DFT results

With r2SCAN+U, we obtain for monoclinic CrAg2F7 (space group C2/c) a silver electric field gradient (Vzz) of 7.24 ×10²¹ V/m², a (Vxx − Vyy)/Vzz at the Ag site of 0.17, a chromium electric field gradient (Vzz) of 5.96 ×10²¹ V/m², a (Vxx − Vyy)/Vzz at the Cr site of 0.67, a Cr quadrupolar coupling constant CQ (absolute value) of 21.6 MHz and a highest Cr NQR frequency of 11.6 MHz.

With r²SCAN, we obtain for tetragonal Pt7MnY2P3 (space group I-4m2) an yttrium electric field gradient (Vzz) of -1.27 ×10²¹ V/m², a (Vxx − Vyy)/Vzz at the Y site of 0.66, a manganese electric field gradient (Vzz) of -0.16 ×10²¹ V/m², a (Vxx − Vyy)/Vzz at the Mn site of 0.91, a Mn quadrupolar coupling constant CQ (absolute value) of 1.28 MHz and a highest Mn NQR frequency of 0.343 MHz.